SeTi2 (P63/mmc) by PET-OMAD-S (machine-learned potential) → lowest zone-centre optic mode frequency (negative when imaginary) 91.31 cm^-1
KLaSeTe (R3m) by r2SCAN → lowest zone-centre optic mode frequency (negative when imaginary) 87.94 cm^-1, average lattice thermal conductivity at room temperature 2.686 W m-1 K-1, lattice thermal conductivity κ⊥ (normal to c) at room temperature 3.390 W m-1 K-1, c-axis κ_lat at room temperature 1.278 W m-1 K-1, directionally averaged lattice thermal conductivity at room temperature without isotope scattering 2.735 W m-1 K-1
Al3CuRu2 (Cmmm) by PBEsol → lowest zone-centre optic mode frequency (negative when imaginary) 132.7 cm^-1
RuSnZr (P-62m) by PBEsol → lowest zone-centre optic mode frequency (negative when imaginary) 84.10 cm^-1
Al2GaN5Sc2 (I-4m2) by PBEsol → lowest zone-centre optic mode frequency (negative when imaginary) 95.96 cm^-1, average ε∞ 5.995, mean long-wavelength refractive index 2.449, birefringence (ne − no) 0.034
As5Ga4In (R3m) by GFN1-xTB (tight binding) → lowest zone-centre optic mode frequency (negative when imaginary) 22.68 cm^-1
Ga5PBi2Sb2 (R3m) by r2SCAN → lowest zone-centre optic mode frequency (negative when imaginary) 27.65 cm^-1
LaCuSb (P-6m2), on the lattice of LaPtSb by PET-MAD-S 1.6 (machine-learned potential) → lowest zone-centre optic mode frequency (negative when imaginary) 56.69 cm^-1
Mo10TaTi (P-1) by r2SCAN → lowest zone-centre optic mode frequency (negative when imaginary) 134.1 cm^-1
h-Al2Ti by MACE-MPA-0 (machine-learned potential) → lowest zone-centre optic mode frequency (negative when imaginary) 198.4 cm^-1
Ag2PdPt5 (Immm), uniaxial strain ∥ [001]: +1.6%, transverse dimensions constant by EAM (force field) → lowest zone-centre optic mode frequency (negative when imaginary) 61.58 cm^-1
AsBi2Y3 (P-3m1) by PBEsol → lowest zone-centre optic mode frequency (negative when imaginary) 72.88 cm^-1
Ag2BeGeSeTe3 (P1), under biaxial strain of +1.5% in the (001) plane by r2SCAN → lowest zone-centre optic mode frequency (negative when imaginary) 28.73 cm^-1
CN (Pnnm), under biaxial strain of -4.5% in the (010) plane by PBEsol → lowest zone-centre optic mode frequency (negative when imaginary) 363.5 cm^-1
O2Sc2Se (P-3m1), [0001] axis strained uniaxially by -3% by PBEsol → lowest zone-centre optic mode frequency (negative when imaginary) 163.9 cm^-1
BaSrSb (P4/nmm) by PBEsol → lowest zone-centre optic mode frequency (negative when imaginary) -37.98 cm^-1
Ge2TaTi (Pmmm) by PET-OMAD-S (machine-learned potential) → lowest zone-centre optic mode frequency (negative when imaginary) 100.5 cm^-1
CsCl-type AlRu, sheared by +4.5% between the [001] and [110] axes by HSEsol → lowest zone-centre optic mode frequency (negative when imaginary) 295.0 cm^-1
hexagonal GeMn3, [0001] axis strained uniaxially by -1.5% by r2SCAN → lowest zone-centre optic mode frequency (negative when imaginary) 111.8 cm^-1
AlNbO6Sr2 (I4/m) by HSE06 (remark: doubtful) → lowest zone-centre optic mode frequency (negative when imaginary) 53.93 cm^-1
O4Ru (C2/c), at a pressure of 1.5 GPa by r²SCAN+D3(BJ) → lowest zone-centre optic mode frequency (negative when imaginary) 61.42 cm^-1
B2NP (I-42d) by PET-MAD-S 1.6 (machine-learned potential) → lowest zone-centre optic mode frequency (negative when imaginary) 408.7 cm^-1, average lattice thermal conductivity at room temperature 173.6 W m-1 K-1, lattice thermal conductivity κ⊥ (normal to c) at room temperature 181.7 W m-1 K-1, c-axis κ_lat at room temperature 157.5 W m-1 K-1, directionally averaged lattice thermal conductivity at room temperature without isotope scattering 185.2 W m-1 K-1
Hf3S8Zr (C2/m) by PBEsol → lowest zone-centre optic mode frequency (negative when imaginary) 15.48 cm^-1
As3I4PTe4 (P3m1), [1-100] axis strained uniaxially by +0.8% by rVV10 → lowest zone-centre optic mode frequency (negative when imaginary) 58.83 cm^-1